Computed values

## MgIr2Sn (P4/mmm)
DFT-r2SCAN results
EFG Vzz (Mg): -1.09 ×10²¹ V/m²
magnesium electric field gradient (EFG) asymmetry parameter: 0.00
magnitude of the Mg quadrupole coupling constant: 5.22 MHz
maximum magnesium nuclear quadrupole resonance (NQR) frequency: 1.57 MHz
EFG Vzz (Sn): 2.29 ×10²¹ V/m²
tin electric field gradient (EFG) asymmetry parameter: 0.00

## LaRhAl2 (Cmcm)
DFT-r2SCAN results
EFG Vzz (La): 10.5 ×10²¹ V/m²
lanthanum electric field gradient (EFG) asymmetry parameter: 0.28
magnitude of the La quadrupole coupling constant: 52.2 MHz
maximum lanthanum nuclear quadrupole resonance (NQR) frequency: 11.1 MHz
EFG Vzz (Rh): 14.7 ×10²¹ V/m²
rhodium electric field gradient (EFG) asymmetry parameter: 0.20

## Ca2RhIn6 (P-3m1)
DFT-r2SCAN results
EFG Vzz (In): -7.28 ×10²¹ V/m²
indium electric field gradient (EFG) asymmetry parameter: 0.13
magnitude of the In quadrupole coupling constant: 136 MHz
maximum indium nuclear quadrupole resonance (NQR) frequency: 22.6 MHz

## BaWS4 (P2_1/c)
r2SCAN+rVV10 results
EFG Vzz (Ba): 6.02 ×10²¹ V/m²
barium electric field gradient (EFG) asymmetry parameter: 0.24
magnitude of the Ba quadrupole coupling constant: 34.3 MHz
maximum barium nuclear quadrupole resonance (NQR) frequency: 17.3 MHz
EFG Vzz (W): -3.09 ×10²¹ V/m²
tungsten electric field gradient (EFG) asymmetry parameter: 0.27

## Zr3MnB7 (Cmcm)
DFT-r2SCAN results
EFG Vzz (Mn): 4.95 ×10²¹ V/m²
manganese electric field gradient (EFG) asymmetry parameter: 0.28
magnitude of the Mn quadrupole coupling constant: 39.5 MHz
maximum manganese nuclear quadrupole resonance (NQR) frequency: 11.7 MHz

## Ti2GaSi (P2_1/m)
DFT-r2SCAN results
EFG Vzz (Ga): -2.08 ×10²¹ V/m²
gallium electric field gradient (EFG) asymmetry parameter: 0.97
magnitude of the Ga quadrupole coupling constant: 8.59 MHz
maximum gallium nuclear quadrupole resonance (NQR) frequency: 4.93 MHz
EFG Vzz (Si): -1.09 ×10²¹ V/m²
silicon electric field gradient (EFG) asymmetry parameter: 0.56

## Zr6Zn5Ga (Immm)
DFT-r2SCAN results
EFG Vzz (Ga): 0.18 ×10²¹ V/m²
gallium electric field gradient (EFG) asymmetry parameter: 0.51
magnitude of the Ga quadrupole coupling constant: 0.736 MHz
maximum gallium nuclear quadrupole resonance (NQR) frequency: 0.383 MHz

## Ca8ZnIn2 (C2/m)
DFT-r2SCAN results
EFG Vzz (In): -7.36 ×10²¹ V/m²
magnitude of the In quadrupole coupling constant: 137 MHz
maximum indium nuclear quadrupole resonance (NQR) frequency: 22.2 MHz

## Sr2BiGaO5 (Cmc21)
DFT-r2SCAN results
EFG Vzz (Bi): -13.9 ×10²¹ V/m²
bismuth electric field gradient (EFG) asymmetry parameter: 0.40
magnitude of the Bi quadrupole coupling constant: 142 MHz
maximum bismuth nuclear quadrupole resonance (NQR) frequency: 23.3 MHz
EFG Vzz (Ga): 2.92 ×10²¹ V/m²
gallium electric field gradient (EFG) asymmetry parameter: 0.22

## C11H9N5OS (P-1)
r2SCAN+rVV10 results
EFG Vzz (O): 13.7 ×10²¹ V/m²
oxygen electric field gradient (EFG) asymmetry parameter: 0.18
magnitude of the O quadrupole coupling constant: 8.50 MHz
maximum oxygen nuclear quadrupole resonance (NQR) frequency: 2.53 MHz
EFG Vzz (S): 20.9 ×10²¹ V/m²
sulfur electric field gradient (EFG) asymmetry parameter: 0.72

## WAlGe (I4mm)
DFT-r2SCAN results
EFG Vzz (Ge): 2.21 ×10²¹ V/m²
germanium electric field gradient (EFG) asymmetry parameter: 0.00
magnitude of the Ge quadrupole coupling constant: 10.5 MHz
maximum germanium nuclear quadrupole resonance (NQR) frequency: 1.75 MHz

## CaMg30MnO32 (P4/mmm)
r2SCAN+U results
EFG Vzz (Ca): 0.21 ×10²¹ V/m²
calcium electric field gradient (EFG) asymmetry parameter: 0.00
magnitude of the Ca quadrupole coupling constant: 0.207 MHz
maximum calcium nuclear quadrupole resonance (NQR) frequency: 0.044 MHz
EFG Vzz (Mn): 0.78 ×10²¹ V/m²
manganese electric field gradient (EFG) asymmetry parameter: 0.00

## BaCu(PO4)F (P212121)
DFT-r2SCAN results
EFG Vzz (Ba): -6.91 ×10²¹ V/m²
barium electric field gradient (EFG) asymmetry parameter: 0.58
magnitude of the Ba quadrupole coupling constant: 39.4 MHz
maximum barium nuclear quadrupole resonance (NQR) frequency: 20.8 MHz
EFG Vzz (Cu): -18.0 ×10²¹ V/m²
copper electric field gradient (EFG) asymmetry parameter: 0.11

## Cu10Hg3Zn2Sn5S20 (C2)
DFT-r2SCAN results
EFG Vzz (Zn): -0.41 ×10²¹ V/m²
zinc electric field gradient (EFG) asymmetry parameter: 0.42
magnitude of the Zn quadrupole coupling constant: 1.20 MHz
maximum zinc nuclear quadrupole resonance (NQR) frequency: 0.350 MHz

## Ag3ZnAl2 (Pmmn)
DFT-r2SCAN results
EFG Vzz (Zn): -2.30 ×10²¹ V/m²
zinc electric field gradient (EFG) asymmetry parameter: 0.07
magnitude of the Zn quadrupole coupling constant: 6.77 MHz
maximum zinc nuclear quadrupole resonance (NQR) frequency: 2.03 MHz
EFG Vzz (Al): -1.17 ×10²¹ V/m²
aluminum electric field gradient (EFG) asymmetry parameter: 0.23

## FePdPtZn (I-4m2)
DFT-r2SCAN results
EFG Vzz (Pd): 3.05 ×10²¹ V/m²
palladium electric field gradient (EFG) asymmetry parameter: 0.00
magnitude of the Pd quadrupole coupling constant: 48.7 MHz
maximum palladium nuclear quadrupole resonance (NQR) frequency: 14.6 MHz
EFG Vzz (Zn): -1.28 ×10²¹ V/m²
zinc electric field gradient (EFG) asymmetry parameter: 0.00

## KAcCu2H6 (C2/c)
DFT-r2SCAN results
EFG Vzz (K): 0.91 ×10²¹ V/m²
potassium electric field gradient (EFG) asymmetry parameter: 0.25
magnitude of the K quadrupole coupling constant: 1.32 MHz
maximum potassium nuclear quadrupole resonance (NQR) frequency: 0.667 MHz
EFG Vzz (Ac): -26.7 ×10²¹ V/m²
actinium electric field gradient (EFG) asymmetry parameter: 0.30

## Li2TlCoO4 (I-42m)
r2SCAN+U results
EFG Vzz (Li): 0.137 ×10²¹ V/m²
lithium electric field gradient (EFG) asymmetry parameter: 0.00
magnitude of the Li quadrupole coupling constant: 0.132 MHz
maximum lithium nuclear quadrupole resonance (NQR) frequency: 0.066 MHz
EFG Vzz (Tl): 23.2 ×10²¹ V/m²
thallium electric field gradient (EFG) asymmetry parameter: 0.00

## Zn2SnS4 (I-42m)
DFT-r2SCAN results
EFG Vzz (S): 11.6 ×10²¹ V/m²
sulfur electric field gradient (EFG) asymmetry parameter: 0.82
magnitude of the S quadrupole coupling constant: 19.4 MHz
maximum sulfur nuclear quadrupole resonance (NQR) frequency: 10.7 MHz

## Ca2RhZn3 (P6_3/mmc)
DFT-r2SCAN results
EFG Vzz (Zn): -3.21 ×10²¹ V/m²
zinc electric field gradient (EFG) asymmetry parameter: 0.99
magnitude of the Zn quadrupole coupling constant: 9.47 MHz
maximum zinc nuclear quadrupole resonance (NQR) frequency: 2.51 MHz

## Cu2InRuO6 (C2/c)
r2SCAN+U results
EFG Vzz (Cu): -17.8 ×10²¹ V/m²
copper electric field gradient (EFG) asymmetry parameter: 0.47
magnitude of the Cu quadrupole coupling constant: 94.7 MHz
maximum copper nuclear quadrupole resonance (NQR) frequency: 49.1 MHz
EFG Vzz (In): 8.27 ×10²¹ V/m²
indium electric field gradient (EFG) asymmetry parameter: 0.04

## YMn4Ga4Al4 (I4/mmm)
DFT-r2SCAN results
EFG Vzz (Ga): -7.17 ×10²¹ V/m²
gallium electric field gradient (EFG) asymmetry parameter: 0.29
magnitude of the Ga quadrupole coupling constant: 29.7 MHz
maximum gallium nuclear quadrupole resonance (NQR) frequency: 15.0 MHz
EFG Vzz (Al): 3.08 ×10²¹ V/m²
aluminum electric field gradient (EFG) asymmetry parameter: 0.90

## Sc2NbZn (P4/mmm)
DFT-r2SCAN results
EFG Vzz (Sc): -0.95 ×10²¹ V/m²
scandium electric field gradient (EFG) asymmetry parameter: 0.00
magnitude of the Sc quadrupole coupling constant: 5.06 MHz
maximum scandium nuclear quadrupole resonance (NQR) frequency: 1.09 MHz
EFG Vzz (Nb): 2.00 ×10²¹ V/m²
niobium electric field gradient (EFG) asymmetry parameter: 0.00

## Y2WMnSi2C (Cm)
DFT-r2SCAN results
EFG Vzz (W): -22.1 ×10²¹ V/m²
tungsten electric field gradient (EFG) asymmetry parameter: 0.71
EFG Vzz (Mn): 3.22 ×10²¹ V/m²
manganese electric field gradient (EFG) asymmetry parameter: 0.91
magnitude of the Mn quadrupole coupling constant: 25.7 MHz
maximum manganese nuclear quadrupole resonance (NQR) frequency: 6.88 MHz

## Ca7SnGe2N2 (Cmmm)
DFT-r2SCAN results
EFG Vzz (N): 0.62 ×10²¹ V/m²
nitrogen electric field gradient (EFG) asymmetry parameter: 0.12
magnitude of the N quadrupole coupling constant: 0.304 MHz
maximum nitrogen nuclear quadrupole resonance (NQR) frequency: 0.237 MHz

## Zr2FeGa3 (P6_3/mmc)
DFT-r2SCAN results
EFG Vzz (Zr): -0.48 ×10²¹ V/m²
zirconium electric field gradient (EFG) asymmetry parameter: 0.06
magnitude of the Zr quadrupole coupling constant: 2.03 MHz
maximum zirconium nuclear quadrupole resonance (NQR) frequency: 0.607 MHz
EFG Vzz (Fe): 2.44 ×10²¹ V/m²
iron electric field gradient (EFG) asymmetry parameter: 0.92

## LaPd2 (Cmcm)
DFT-r2SCAN results
EFG Vzz (La): -8.77 ×10²¹ V/m²
lanthanum electric field gradient (EFG) asymmetry parameter: 0.21
magnitude of the La quadrupole coupling constant: 43.7 MHz
maximum lanthanum nuclear quadrupole resonance (NQR) frequency: 9.32 MHz

## Cs4(O2)6Cl (Im-3)
DFT-r2SCAN results
EFG Vzz (Cs): 4.33 ×10²¹ V/m²
cesium electric field gradient (EFG) asymmetry parameter: 0.00
magnitude of the Cs quadrupole coupling constant: 0.359 MHz
maximum cesium nuclear quadrupole resonance (NQR) frequency: 0.077 MHz
EFG Vzz (Cl): 0.00 ×10²¹ V/m²
EFG Vzz (O): 18.3 ×10²¹ V/m²

## C5H4N2O5Pb (P2_1/c)
r2SCAN+rVV10 results
EFG Vzz (Pb): 6.02 ×10²¹ V/m²
lead electric field gradient (EFG) asymmetry parameter: 0.63

## BaAg2Au (R3m)
DFT-r2SCAN results
EFG Vzz (Ba): -6.85 ×10²¹ V/m²
barium electric field gradient (EFG) asymmetry parameter: 0.00
magnitude of the Ba quadrupole coupling constant: 39.1 MHz
maximum barium nuclear quadrupole resonance (NQR) frequency: 19.5 MHz

## C17H8Br2O3 (C2/c)
r2SCAN+rVV10 results
EFG Vzz (Br): 74.4 ×10²¹ V/m²
bromine electric field gradient (EFG) asymmetry parameter: 0.09
magnitude of the Br quadrupole coupling constant: 555 MHz
maximum bromine nuclear quadrupole resonance (NQR) frequency: 278 MHz

## Y2MnSn2 (C2/m)
DFT-r2SCAN results
EFG Vzz (Mn): 2.14 ×10²¹ V/m²
manganese electric field gradient (EFG) asymmetry parameter: 0.73
magnitude of the Mn quadrupole coupling constant: 17.1 MHz
maximum manganese nuclear quadrupole resonance (NQR) frequency: 4.74 MHz